Simulation summary

[r2SCAN meta-GGA] AgCu₂GeF₈ [P1̄]: site-projected magnetic moment of Cu = 0.42 Bohr magnetons
[r2SCAN+rVV10 with HSE06 band edges] MgZnSe₂ [P3m1], Al on the Mg site, at the defect's most favorable μ limit: defect formation energy of the +1 charge state for E_F at the valence band edge = -1.94 eV, defect formation energy of the 0 charge state for E_F at the valence band edge = 0.80 eV